Computed values

Task: estimate the r²SCAN result for CrHf2In [Cmmm].
Answer: unit cell volume 151.8 Å³ and number of formula units Z 2

Q: What does GGA-PBEsol give for Ag2LiSb2Yb [P-3m1]?
A: The unit cell volume (6 atoms) is 127.6 Å³.

Q: What does HSE give for CNb2 [P-3m1]?
A: The unit cell volume (Z = 1) is 41.69 Å³ and the volume per atom is 13.90 Å³.

Q: What does r²SCAN give for Ag2HgS2SnTe2 [C2]?
A: The unit cell volume (16 atoms) is 461.7 Å³ and the volume per atom is 28.86 Å³.

Q: What does r2SCAN+rVV10 give for Ag2Br2ILi [Cmc21]?
A: The unit cell volume is 711.8 Å³ and the number of formula units Z is 4.

Q: What does r²SCAN give for Au5KP2 [R3m]?
A: The unit cell volume (hexagonal axes, Z = 3) is 691.7 Å³.

Q: What does r²SCAN give for Ag3Al3ScZr2 [Amm2]?
A: The unit cell volume (Z = 2) is 336.8 Å³ and the volume per atom is 18.71 Å³.

Task: estimate the GAM result for Sc2AsPO8 [Amm2].
Answer: unit cell volume 306.8 Å³, number of atoms in the cell 24 and volume per atom 12.78 Å³

Task: estimate the r²SCAN result for K3SbS2Se2 [Fmm2].
Answer: unit cell volume 997.7 Å³ and number of formula units Z 4

Task: estimate the SCC-DFTB (tight binding) result for hcp Ag [P63/mmc].
Answer: unit cell volume (2 atoms) 38.59 Å³

Q: What does r2SCAN+rVV10 give for Pb6MoO6(BO3)2 [Cmcm]?
A: The unit cell volume is 1351 Å³ and the number of atoms in the cell is 84.

Q: What does GGA-PBEsol give for BiLaO6SrZr [R3]?
A: The unit cell volume (hexagonal axes) is 469.9 Å³ and the number of atoms in the cell is 30.

Q: What does LDA give for Ag2GeSe4Si [Fmm2]?
A: The unit cell volume (32 atoms) is 742.3 Å³.

Task: estimate the GGA-PBEsol result for AuBa2Ca [Amm2].
Answer: unit cell volume (8 atoms) 333.6 Å³

Q: What does MACE-MPA-0 (machine-learned potential) give for CuIr2Ti3 [P-3m1]?
A: The unit cell volume is 89.39 Å³, the number of atoms in the cell is 6 and the volume per atom is 14.90 Å³.

Q: What does r2SCAN+rVV10 give for antimony(III) sulfide [P21/c]?
A: The unit cell volume is 521.8 Å³, the number of formula units Z is 4 and the volume per atom is 26.09 Å³.